Simulation summary

At the r2SCAN level, Na₂AgP₂O₇ (space group C2/c, No. 15) shows a constant-volume specific heat capacity at 298 K of 0.635 kJ/(kg K).

At the LDA level, TiNb (space group Pmmn, No. 59) (remark: doubtful: it includes the strain energy of another functional's geometry) shows a ΔEf of 0.05 eV per atom.

At the r2SCAN+rVV10 level, Ca3Au (space group Pnma) shows an energy width ΔE of the transparent range above the lowest plasmon resonance of 0.00 eV, a hyperbolic window width ΔE of 0.00 eV, a chroma √(a*² + b*²) of 5, a lightness L* of 85, an a* of -1 and a colour coordinate b* of 5.

According to HISS, LiBC (space group P63/mmc) has a computed bandgap energy Eg from HISS of 1.94 eV and an offset of the lowest direct gap above the band gap calculated with HISS of 0.34 eV.